KCaBrI2 in P21/m; HISS+SOC; calculated E_g (direct) 5.204 eV; hole conductivity effective mass (directional harmonic mean) 1.108 m_0
Bi₂Te₂Se/SnS₂ bilayer; HSE06 with r2SCAN's spin-orbit shift; calculated bandgap of the bottom layer 2.46 eV
GaO in Imm2, [010] axis strained by +1%, remaining dimensions unchanged; r2SCAN; average nearest-neighbour interatomic distance 1.893 angstrom; shortest O–neighbor distance in the first coordination shell 1.893 angstrom; longest O–X distance (X = first-shell neighbor) 1.899 angstrom
MoNbO₆Sr₂ in Fm-3m; r2SCAN+U; Sr-site V_zz -0.02 ×10²¹ V/m²; asymmetry parameter of the electric field gradient at Sr 0.00; magnitude of the Sr quadrupole coupling constant 0.150 MHz; highest-frequency Sr NQR line 0.025 MHz; Nb-site V_zz -0.23 ×10²¹ V/m²; asymmetry parameter of the electric field gradient at Nb 0.00
F₂Pd(111) surface in Pa-3, 3 F termination above F, from the bulk band edges; HSE06; surface EA 4.69 eV
Sc3Cu4Ge4 in Immm, (001) surface, ending in Sc over 2 Cu; r2SCAN; electron work function 3.14 eV
BaIPSr in R3m; HSE06; calculated E_g^dir 2.13 eV; calculated electronic band gap E_g with SOC included 2.09 eV; calculated direct band gap with SOC 2.12 eV
Ba₂O₆RuZn in Fm-3m, -1% uniaxial deformation along [111]; r2SCAN (remark: not the ground state; without LO-TO splitting); highest optical phonon frequency at Γ 719 cm-1
AsLaS₃ in Pna2₁; r2SCAN; avg. Bader vol. (La) 21.4 Å³; avg. Bader vol. (As) 16.5 Å³; avg. Bader vol. (S) 27.3 Å³
AsGe₂Ni₉ in P4/mmm; r2SCAN; avg. Bader vol. (Ni) 10.5 Å³; avg. Bader vol. (Ge) 12.4 Å³; avg. Bader vol. (As) 13.8 Å³
Bi₂Sr₂Zn(110) surface in Ibam, Sr termination above Bi; r2SCAN+rVV10; direction-averaged surface stress (tensile positive) 0.2 N/m
LaTa2Fe9 in R-3m; r2SCAN+SOC; MAE/V 1.52 MJ/m³; magnetocrystalline anisotropy energy 0.18 meV per magnetic atom; anisotropy field B_a 3.0 T; hardness parameter κ 1.09; theoretical maximum energy product 321 kJ/m³; magnetization due to electron spin 1.27 T
NiO₁₂S₂ in P-1; r2SCAN+rVV10; max. atomic-sphere spin moment m_s 0.54 Bohr magnetons
FeGeS in P2₁/c; r2SCAN; avg. Bader vol. (Fe) 10.4 Å³; avg. Bader vol. (Ge) 14.7 Å³; avg. Bader vol. (S) 16.8 Å³
orthorhombic BiCuS₂(001)/orthorhombic YCuS₂(100) junction; r2SCAN+rVV10 with HSE06 band edges; CBO (film relative to the substrate) -1.24 eV
chalcopyrite As₂SiZn, Zn 2p core level, reference: zinc, in space group 194; r2SCAN; binding energy relative to the valence band maximum 1021.47 eV; BE shift -0.33 eV; initial-state contribution to the core-level shift -0.96 eV; final-state contribution to the core-level shift 0.62 eV
MoIr2Al8 in Immm; r2SCAN; absolute value of the spin moment μ_S at the Mo site (SOC included) 0.41 Bohr magnetons; net μ_spin (SOC) 0.57 μB per formula unit
Fe₂MnRu in F-43m; r2SCAN; DOS(E_F) 0.71 per eV per atom
Na₂SiZn in Cmcm; r2SCAN; magnitude of the Zn quadrupole coupling constant 42.2 MHz; highest-frequency Zn NQR line 12.7 MHz; Si-site V_zz 0.59 ×10²¹ V/m²; asymmetry parameter of the electric field gradient at Si 0.29
calcite CCaO₃ in R-3c; RPBE; a-axis length 5.097 angstrom; lattice parameter c 17.704 angstrom [experiment: a = 4.99, c = 17.04 Å (calcite)]
Ag₂SSe₂Sn in Cmc2₁, Ag monovacancy, in the growth environment that most promotes this defect; r2SCAN+rVV10 with HSE06 band edges; defect formation energy at the valence band maximum (q = 0) 0.69 eV; defect formation energy at the valence band maximum (q = -1) 0.88 eV
Cl₆SnV₂ in C2/m; r2SCAN+U+rVV10; net spin moment 0.00 Bohr magnetons per atom
AlMnO₆Te in C2/c; r2SCAN+U; rigidity modulus 82.6 GPa; elastic modulus 212 GPa; Poisson's ratio 0.29; density ρ 5.47 g/cm3; B 159 GPa; Ranganathan–Ostoja-Starzewski anisotropy index 0.70
O₇Ru₂Tl₂ pyrochlore; r2SCAN; Ru–O nearest-neighbor distance 1.96 angstrom; Tl–O nearest-neighbor distance 2.21 angstrom